First-principles data

At the GGA-PBEsol level, Ba (Im-3m) (+2.4% uniaxial strain along [111], other dimensions held) shows a basal-plane resistivity due to electron-phonon scattering at 300 K of 31.39 μΩ-cm, an e-ph resistivity at 300 K (I ∥ c) of 30.01 μΩ-cm, an e-ph coupling constant of 0.264 and an electron mean free path at 300 K of 9.759 nm. As measured, unstrained Ba (Im-3m) has a resistivity of 36 μΩ cm (293 K, electrical conductivity). As measured, unstrained Ba (bcc, Im-3m) has a resistivity of 34 μΩ cm (300 K).